Simulation summary

Q: What does DFT-PBEsol give for tetragonal K₂TlInTe₄ in I4̄2m?
A: The average volume per atom is 33.5 A^3/atom.

Task: estimate the DFT-r2SCAN result for hexagonal Sc(IO₃)₃ (scandium(III) iodate) in P6₃.
Answer: mass density 4.56 g/cm3, E_compound − E_competing phases 13 meV/atom and cohesive energy 3.56 eV atom⁻¹

Task: estimate the DFT-r2SCAN result for FeRh4Al3 in I4/mmm.
Answer: total magnetic moment per atom 0.00 μB per atom

Task: estimate the r²SCAN+rVV10 result for monoclinic Cs₂Se₂O₅ in C2/c.
Answer: mass density 4.24 g/cm3, E_compound − E_competing phases 50 meV/atom and cohesive energy 3.72 eV atom⁻¹

Q: What does r²SCAN with independent particles and HSE06's gap, where absorption reaches 1 per μm give for rhombohedral BaTi₂SnO₆ in R3m (remark: by direct transitions alone, 0.21 eV above the indirect gap)?
A: The optical absorption edge taken at α = 1 μm⁻¹ is 2.87 eV.

Task: estimate the DFT-r2SCAN result for orthorhombic MoAl₃B₈ in Fmmm.
Answer: TDDFT reflectance at 58.4 nm 45.2 %, TDDFT reflectance at 30.4 nm 0.73 %, TDDFT absorption depth at 58.4 nm 9.2 nm and TDDFT absorption depth at 30.4 nm 34.1 nm

Task: estimate the DFT-r2SCAN result for pyrochlore aluminium trifluoride.
Answer: total magnetic moment per atom 0.00 μB per atom

Task: estimate the DFT (LDA) result for trigonal Ti₄V₂CN in P3̄m1.
Answer: mean density of states in a window of roughly ±0.2 eV centred on EF 1.167 states/eV per atom

Q: What does DFT-HSE06 give for tetragonal PbSnF4 in P4/nmm?
A: The computed bandgap energy is 4.31 eV.
Experimentally, PbSnF4 (fluorite, Fm-3m) has a band gap of 3.5 eV (quenched to room temperature).

Q: What does PET-OMAD-S (machine-learned potential) give for zhangpeishanite (BaFCl) (under 1.5 GPa pressure)?
A: The bulk elastic modulus is 53 GPa.
In experiments on BaFCl (P4/nmm) at ambient pressure, the bulk modulus is 62 GPa.

Task: estimate the PBE+D3(BJ) result for 1T-platinum(IV) selenide in P3̄m1 (-2.4% axial strain in the [11̄00] direction).
Answer: lowest ω_opt(Γ) (< 0 if imaginary) 156.5 cm-1

Q: What does r²SCAN+U give for orthorhombic BaNiO₂ in Ima2?
A: The E(lowest non-FM order) − E(FM) is -87 meV per magnetic atom.

Task: estimate the DFT (LDA) result for tetragonal LaB₂C₂ in P4/mbm.
Answer: E_form -0.47 eV atom⁻¹

Q: What does DFT-r2SCAN give for monoclinic Cs₄Ag₂Te₃ in C2/c?
A: The E_compound − E_competing phases is 14 meV/atom.

Task: estimate the DFT-r2SCAN result for orthorhombic W₄MnB₅ in Cmcm (remark: the magnetic order is undecided).
Answer: total magnetic moment per atom 0.24 μB per atom

Q: What does DFT-r2SCAN give for ScHfSi2 in Amm2?
A: The E_form is -0.85 eV atom⁻¹.

Q: What does DFT-r2SCAN give for MgNi2In2Sn in R3m?
A: The average volume per atom is 19.2 A^3/atom.

Task: estimate the PBE+D3(BJ) result for a 2D slab of orthorhombic Sb₂Se₃ (diantimony triselenide) in Pnma (4L).
Answer: cleavage energy 0.55 J/m^2

Q: What does DFT-r2SCAN give for HgTaS2 in Pbcm (wavelength: 1016, thickness: 10)?
A: The polarization contrast in reflectance at 1016 nm is 76 points.

Q: What does GW (G0W0 from LDA) give for B1 calcium monosulfide (under 1 GPa pressure)?
A: The computed direct band gap is 4.971 eV.
When CaS (Fm-3m) at ambient pressure is measured, the smallest direct gap is 5.3 eV.

Q: What does DFT-PBEsol give for cubic TaW₂Cu in F4̄3m?
A: The lowest ω_opt(Γ) (< 0 if imaginary) is 128.2 cm-1.

Q: What does DFT-PBEsol give for monoclinic Al₆P₂As₃Sb in Cm?
A: The hole effective mass (harmonic mean over directions) is 0.320 m_e.

Task: estimate the DFT-r2SCAN result for trigonal Mg₂HfNi₃ in P3̄m1.
Answer: mass density 7.73 g/cm3, E_compound − E_competing phases 96 meV/atom, cohesive energy 4.19 eV atom⁻¹ and DOS at the Fermi level 0.67 per eV per atom

Q: What does DFT-PBEsol give for rhombohedral BeZnSe₂ in R3m (biaxially strained by +1.5% in the (0001) plane)?
A: The average volume per atom is 20.1 A^3/atom.